DFT results

DFT (r2SCAN) gives Ba2ZnGe3 (space group Fmmm) a wavelength (dip in reflectance) of 700 nm and a reflectance (dip in reflectance) of 36 %.